Computed values

Calculations on tetragonal FK3O4Se (I4/mcm) with r2SCAN yield a bulk modulus of 32 GPa.
With r2SCAN, we obtain for monoclinic Al12N25Sc35 (C2/m) a bulk modulus of 142 GPa.